With r2SCAN+rVV10, we obtain for NaBaO(OH) [P21] a computed minimum direct energy gap of 3.13 eV. With r2SCAN, we obtain for Au5Cu [Cmmm] a computed band gap E_g of 0.00 eV. With r2SCAN, we obtain for TiAl10Ba3O20 [C2/m] (at 600 K) a κ_L of 2.7 W/m-K, an isotopically pure lattice thermal conductivity of 2.7 W/m-K, a lattice contribution to the thermal conductivity with 100 nm grains of 2.2 W/m-K, a lattice thermal diffusivity (D_lat) of 0.89 mm²/s, a C_V per unit volume of 2.99 MJ/(m³ K) and an anharmonic phonon line width in % of frequency (heat-capacity-weighted average) of 3.6. Calculations on MnYSi [Pnma] with r2SCAN yield a largest atom-resolved magnetic moment of 3.65 Bohr magnetons, a spontaneous magnetization of 0.00 T, a modulus of the electron spin polarization P(E_F) of 0.00 % and a min(E_non-FM) − E_FM of -119 meV per magnetic atom. Calculations on ordered Fe3Ga0.5Al0.5 [P4/mmm] with r2SCAN yield a shortest Fe–Al distance of 2.57 Å, a closest Fe–Fe contact distance of 2.57 Å and a shortest Fe–Ga distance of 2.57 Å. With r2SCAN, we obtain for ordered ZrAs0.2P0.8 [Immm] a 3p orbital population per P atom (occupied states) of 3.8 and an E_F-referenced center of mass of the occupied P 3p partial DOS of -4.20 eV. Calculations on OsSrNa2Cl8 [P2/m] with r2SCAN+rVV10 yield a total magnetic moment per atom of 0.00 Bohr magnetons per atom. Calculations on IrNi3 [Imm2] with r2SCAN yield a computed E_g^SOC of 0.00 eV. Calculations on ordered SnSe0.2S0.8 [Cmc21] (temperature: 600, bands: hse06, carriers: holes, doping: 19) with AMSET without the carriers' screening of phonons (r2SCAN's bands fitted to HSE06's, with spin-orbit coupling) yield an AMSET hole drift mobility at T = 600 K of 24 cm² V⁻¹ s⁻¹, a hole drift mobility along the second-best axis at T = 600 K from AMSET of 14 cm² V⁻¹ s⁻¹, a fraction of hole scattering due to polar phonons in the pure crystal at 600 K of 86 %, a hole POP scattering rate at 600 K (undoped crystal) of 131.1 per ps, an AMSET-calculated mobility at 600 K for a hole concentration of 10¹⁹ cm⁻³ of 22 cm² V⁻¹ s⁻¹ and an electrical conductivity σ computed with AMSET for 10¹⁹ cm⁻³ hole doping at 600 K of 35 S/cm. With an optimally tuned hybrid (PBE-based, with a spin-orbit correction), we obtain for CdSrBa2NaAsS3 [R3m] a computed lowest direct band gap minus fundamental band gap from the optimally tuned hybrid of 0.02 eV. With r2SCAN+rVV10, we obtain for BaLaO2 [R-3m] a total magnetic moment per atom of 0.00 Bohr magnetons per atom. With r2SCAN, we obtain for NbVFe2Sb2 [Pm] a shortest Fe–Sb distance of 2.48 Å, a shortest V–Fe distance of 2.49 Å and a shortest Nb–Fe distance of 2.55 Å.